Simulation summary

Task: estimate the r2SCAN+rVV10 result for orthorhombic AlCoSb2Se6 (No. 31).
Answer: density 5.90 g/cc, energy relative to the most stable decomposition products 19 meV per atom and cohesive energy of the solid 3.52 eV atom⁻¹

Q: What does DFT-r2SCAN give for Hf3W2ReGe3 (Amm2)?
A: The cell volume per atom is 17 Å^3/atom.

Task: estimate the DFT-PBE result for rock-salt LiBr (Fm-3m).
Answer: bulk modulus 26 GPa
Measurements on LiBr (Fm-3m) find a bulk modulus of 23.52 GPa (298 K, isothermal).

Q: What does PBEsol+DMFT at 600 K give for B8 MnO (double counting: following, kelvin: 600)?
A: The share of the density of states projected onto magnetic ions at the poorer gap edge in dynamical mean-field theory (0 if there is no gap or a wide band sets it) is 0.0 % and the mean persistent Mn moment (DMFT) is 4.8 Bohr magnetons.